DFT results

* Hf3VIr12 intermetallic (P4/mmm): r2SCAN average net Bader charge per Hf atom 1.90 e, average net Bader charge per V atom 1.42 e, average net Bader charge per Ir atom -0.59 e
* CsTl2MoBr6 (P21/c): r²SCAN+U+rVV10 average net Bader charge per Cs atom 0.85 e, average net Bader charge per Tl atom 0.68 e, average net Bader charge per Mo atom 1.56 e, average net Bader charge per Br atom -0.63 e
* Ruddlesden–Popper Ti2Gd2O5S2: r2SCAN average net Bader charge per Gd atom 2.03 e, average net Bader charge per Ti atom 2.33 e, average net Bader charge per O atom -1.23 e, average net Bader charge per S atom -1.27 e
* V6Mn5Ni (Immm): r2SCAN average net Bader charge per V atom 0.67 e, average net Bader charge per Mn atom -0.60 e, average net Bader charge per Ni atom -1.03 e
* chalcopyrite CuAlSe2 (I-42d): r2SCAN average net Bader charge per Cu atom 0.42 e, average net Bader charge per Al atom 2.21 e, average net Bader charge per Se atom -1.31 e
* magnesium hafnium titanium nitride MgHf2TiN4 (Imma): r2SCAN average net Bader charge per Mg atom 1.73 e, average net Bader charge per Hf atom 2.19 e, average net Bader charge per Ti atom 1.83 e, average net Bader charge per N atom -1.98 e
* barium scandium indium sulfide Ba2ScInS5 (Cmc2_1): r²SCAN+rVV10 average net Bader charge per Ba atom 1.48 e, average net Bader charge per Sc atom 1.88 e, average net Bader charge per In atom 1.30 e, average net Bader charge per S atom -1.23 e
* Pd2La3B2N3 (I4/mmm): r2SCAN average net Bader charge per La atom 1.73 e, average net Bader charge per Pd atom -0.40 e, average net Bader charge per B atom 0.82 e, average net Bader charge per N atom -2.01 e
* ScZr2Pd3 intermetallic (P4/mmm): r2SCAN average net Bader charge per Sc atom 1.59 e, average net Bader charge per Zr atom 1.49 e, average net Bader charge per Pd atom -1.52 e
* Zr3Pd4Cu2 intermetallic (C2/m): r2SCAN average net Bader charge per Zr atom 1.66 e, average net Bader charge per Pd atom -1.00 e, average net Bader charge per Cu atom -0.50 e
* MoCoPt6 intermetallic (C2/m): r2SCAN average net Bader charge per Mo atom 1.31 e, average net Bader charge per Co atom 0.73 e, average net Bader charge per Pt atom -0.34 e
* nickel iron sulfide Ni8FeS8 (Fm-3m): r2SCAN average net Bader charge per Ni atom 0.50 e, average net Bader charge per Fe atom 1.04 e, average net Bader charge per S atom -0.63 e
* Sc4CuZnAl2 intermetallic (R-3m): r2SCAN average net Bader charge per Sc atom 1.40 e, average net Bader charge per Cu atom -1.38 e, average net Bader charge per Zn atom -1.16 e, average net Bader charge per Al atom -1.53 e
* CaFeAl4 (Pmma): r2SCAN average net Bader charge per Ca atom 1.30 e, average net Bader charge per Fe atom -3.97 e, average net Bader charge per Al atom 0.67 e
* YZr2Ir3 (P4/mmm): r2SCAN average net Bader charge per Y atom 1.68 e, average net Bader charge per Zr atom 1.76 e, average net Bader charge per Ir atom -1.73 e
* Fe2IrGa (P4/mmm): r2SCAN average net Bader charge per Fe atom 0.42 e, average net Bader charge per Ir atom -1.21 e, average net Bader charge per Ga atom 0.37 e
* rubidium calcium copper chloride Rb2CaCu2Cl6 (C2/m): r²SCAN+rVV10 average net Bader charge per Rb atom 0.88 e, average net Bader charge per Ca atom 1.58 e, average net Bader charge per Cu atom 0.59 e, average net Bader charge per Cl atom -0.75 e
* C13H21BrMgO (P-1): r²SCAN+rVV10 average net Bader charge per Mg atom 1.68 e, average net Bader charge per H atom 0.02 e, average net Bader charge per C atom -0.01 e, average net Bader charge per O atom -1.20 e, average net Bader charge per Br atom -0.84 e
* La2RhIn intermetallic (Pnma): r2SCAN average net Bader charge per La atom 1.24 e, average net Bader charge per Rh atom -1.59 e, average net Bader charge per In atom -0.89 e
* thallium chromium selenide Tl2Cr3Se6 (C2/m): r2SCAN average net Bader charge per Tl atom 0.61 e, average net Bader charge per Cr atom 1.25 e, average net Bader charge per Se atom -0.83 e
* Co10Ge3O16 (R-3m): r²SCAN+U average net Bader charge per Co atom 1.39 e, average net Bader charge per Ge atom 2.45 e, average net Bader charge per O atom -1.33 e
* Sc6Ag5Au intermetallic (Cmmm): r2SCAN average net Bader charge per Sc atom 1.57 e, average net Bader charge per Ag atom -1.48 e, average net Bader charge per Au atom -2.03 e
* LiBC2O4F2·2H2O (P2_1/c): r²SCAN+rVV10 average net Bader charge per Li atom 0.91 e, average net Bader charge per H atom 0.63 e, average net Bader charge per B atom 2.47 e, average net Bader charge per C atom 1.75 e, average net Bader charge per O atom -1.28 e, average net Bader charge per F atom -0.85 e
* TlAgBaCl6 (P312): r²SCAN+rVV10 average net Bader charge per Tl atom 1.42 e, average net Bader charge per Ag atom 0.64 e, average net Bader charge per Ba atom 1.65 e, average net Bader charge per Cl atom -0.62 e
* Sr8Pd2Pt intermetallic (C2/m): r2SCAN average net Bader charge per Sr atom 0.96 e, average net Bader charge per Pd atom -2.47 e, average net Bader charge per Pt atom -2.69 e
* calcium iron tungsten oxide Ca2FeWO6 (P-1): r²SCAN+U average net Bader charge per Ca atom 1.62 e, average net Bader charge per Fe atom 1.51 e, average net Bader charge per W atom 3.18 e, average net Bader charge per O atom -1.32 e
* silver bismuth bromide Ag6BiBr12 (R-3): r²SCAN+rVV10 average net Bader charge per Ag atom 0.59 e, average net Bader charge per Bi atom 1.51 e, average net Bader charge per Br atom -0.42 e
* BaVS2O8 (R-3): r²SCAN+U average net Bader charge per Ba atom 1.71 e, average net Bader charge per V atom 1.63 e, average net Bader charge per S atom 4.07 e, average net Bader charge per O atom -1.44 e
* Ag8GeTe6 (P1): r²SCAN+rVV10 average net Bader charge per Ag atom 0.17 e, average net Bader charge per Ge atom 0.47 e, average net Bader charge per Te atom -0.30 e
* rubidium thallium technetium iodide Rb2TlTcI8 (P2/m): r²SCAN+rVV10 average net Bader charge per Rb atom 0.82 e, average net Bader charge per Tl atom 0.71 e, average net Bader charge per Tc atom 0.98 e, average net Bader charge per I atom -0.42 e
* YScIr2 intermetallic (Cmmm): r2SCAN average net Bader charge per Y atom 1.67 e, average net Bader charge per Sc atom 1.65 e, average net Bader charge per Ir atom -1.66 e
* Sc2MoNi9 intermetallic (P4/mmm): r2SCAN average net Bader charge per Sc atom 1.51 e, average net Bader charge per Mo atom 0.76 e, average net Bader charge per Ni atom -0.42 e